Simulation summary

## ErV₂ in P6/mmm
r2SCAN meta-GGA results
heat of formation: 0.37 eV/atom

## LaTaN₂O in Ima2
r2SCAN meta-GGA results
heat of formation: -2.25 eV/atom

## GeSe₂O₆ in P2₁/c
optPBE-vdW results
heat of formation: -1.15 eV/atom

## Ni₅SiO₇ in R3m
r2SCAN+U results
heat of formation: -1.65 eV/atom